Calculated properties

| compound | symmetry | functional | bulk modulus [GPa] |
|---|---|---|---|
| Ti3Mn2Si3 | Cmcm | r2SCAN | 126 |